{"compound": "LuCuS2", "space_group": "C2/m", "method": "r²SCAN+rVV10", "unit cell volume [Å³]": 611.8, "number of atoms in the cell": 32}
{"compound": "Ni5SiAs", "space_group": "No. 123", "method": "SevenNet-l3i5 (machine-learned potential)", "volume of the conventional unit cell (Z = 1) [Å³]": 84.11}
{"compound": "Pt5PdCo2Ni4", "space_group": "No. 44", "method": "DFT (r2SCAN)", "remark": "doubtful: the run may have ended in a false, metastable or unconverged electronic or spin state", "unit cell volume (24 atoms) [Å³]": 316.3}
{"compound": "Cd4TeS3", "space_group": "P-43m", "method": "Stillinger-Weber (force field)", "unit cell volume (8 atoms) [Å³]": 215.7, "volume per atom [Å³]": 26.97}
{"compound": "Y3In3TiTe8", "space_group": "No. 166", "method": "r²SCAN+rVV10", "unit cell volume (hexagonal axes, 45 atoms) [Å³]": 1490}
{"compound": "NaCuNb2O6", "space_group": "No. 146", "method": "MACE-MPA-0 (machine-learned potential)", "unit cell volume (hexagonal axes) [Å³]": 361.8, "number of atoms in the cell": 30}
{"compound": "K2AlP2S7", "space_group": "C2/m", "method": "r²SCAN+rVV10", "unit cell volume [Å³]": 1163, "number of formula units Z": 4, "volume per atom [Å³]": 24.22}
{"compound": "MoCu", "space_group": "No. 51", "method": "DFT (r2SCAN)", "unit cell volume (4 atoms) [Å³]": 54.63, "volume per atom [Å³]": 13.66}
{"compound": "SbSI", "space_group": "I41md", "method": "DFT (r2SCAN)", "conventional cell volume [Å³]": 870.2, "number of atoms in the cell": 24}
{"compound": "Ti3Ge", "space_group": "No. 223", "method": "DFT-PBEsol", "cell volume (Z = 2) [Å³]": 123.8, "volume per atom [Å³]": 15.47}
{"compound": "CdHgZn2S4", "space_group": "No. 39", "method": "N12", "cell volume V [Å³]": 703.7, "number of atoms in the cell": 32}
{"compound": "RhRu2", "space_group": "No. 164", "method": "PET-MAD-S 1.6 (machine-learned potential)", "cell volume V (Z = 1) [Å³]": 40.77}
{"compound": "BaSr4ZnBeTiN6", "space_group": "P4/nmm", "method": "DFT (r2SCAN)", "unit-cell volume [Å³]": 493.9, "number of atoms in the cell": 28}
{"compound": "TiCoS2", "space_group": "P-31m", "method": "DFT (r2SCAN)", "unit cell volume (12 atoms) [Å³]": 181.9}
{"compound": "CsKAu2", "space_group": "No. 15", "method": "DFT (r2SCAN)", "volume of the conventional unit cell [Å³]": 1161, "number of formula units Z": 8}
{"compound": "Pb3ZnS3Te", "space_group": "R3m", "method": "HISS", "cell volume (hexagonal axes) [Å³]": 693.1, "number of formula units Z": 3}